Within DFT-HSE06, monoclinic LuScH2O2Se2 (space group #6) is found to have an enthalpy of mixing ΔH_mix from the P21/m end members LuHOSe and ScHOSe of 7.331 meV per atom.